K2NaCa2TiSi7O20H (P-1, triclinic)
functional: r²SCAN shifted to the HSE06 gap
refractive index at 589 nm in a direction 14° from the a axis: 1.62
refractive index n for 589 nm light polarised nearly perpendicular to (010): 1.62
refractive index (589 nm, 14° from c): 1.65